Computed values

formula & symmetry & case & theory & result \\
\hline
Ga1 Mg1 Se2 Te2 Tl1 & No. 5 & +1.5% shear strain between [001] and [010] & r2SCAN+SOC & energy relative to the unstrained cell 0.421 meV/atom; shear stress 0.291 GPa \\
BiSb3Te3S3 & Cm & - & r2SCAN+rVV10 shifted to the HSE06 gap & refractive index at 589 nm (at 10° from a) 5.15; refractive index at 589 nm (along b) 5.93; refractive index at 589 nm (nearly perpendicular to the ab plane) 6.05 \\